First-principles data

According to DD-RSH-CAM, interstitial H in chalcopyrite MgSnAs2 (I-42d) has a charge-state transition level (+1/−1) referenced to the VBM of 1.29 eV and a charge-state transition level (+1/−1) under the CBM of 0.18 eV.
At the HSE06 level, Al on Sb's site in Sr3AlSb3 (Cmce) (site 8f at 0 0.21 0.39) shows a charge-state transition level (+1/0) referenced to the VBM of 0.16 eV, a charge-state transition level (+1/0) under the CBM of 0.87 eV, a charge-state transition level (0/−1) referenced to the VBM of 0.59 eV and a charge-state transition level (0/−1) under the CBM of 0.44 eV.
At the HSE06 level, Cr$_{In}$ in brownmillerite barium indium oxide (4b site (0.25, 0.56, 0.03)) (remark: further charges may be stable) shows a charge-state transition level (+2/+1) referenced to the VBM of 0.84 eV and a charge-state transition level (+2/+1) under the CBM of 1.35 eV.
According to HSE06, Li$_{Cd}$ in CdMgO$_{2}$ (Cm, no. 8) (2a position with (x, y, z) = (0.75, 0, 0.23)) (remark: further charges may be stable) has a charge-state transition level (+1/−1) referenced to the VBM of 0.66 eV and a charge-state transition level (+1/−1) under the CBM of 1.76 eV.